{"formula": "Ge4Hf3Si2", "sg": "C222, no. 21", "xc": "DFT (PBEsol)", "volume of the conventional unit cell (Z = 2) [Å³]": 302.7}
{"formula": "N5Nb4", "sg": "I4/m, no. 87", "xc": "DFT (r2SCAN)", "unit cell volume (18 atoms) [Å³]": 202.5}